DFT results

We ran PET-MAD corrected by r2SCAN, by classical dynamics on CaCu4S3 (R-3m) (element: Cu, temperature: 600, vacancies: 0) and found that its log tracer diffusion coefficient of Cu (or its upper limit) at 600 K in the perfect crystal is -5.50 log₁₀ of cm²/s, its log10 of Cu's ionic conductivity (or its upper limit) at 600 K in the perfect crystal, in dynamics under a potential corrected by DFT is -0.24 S/cm and its activation energy of Cu's diffusion in the perfect crystal, in dynamics under a potential corrected by DFT is 0.22 eV.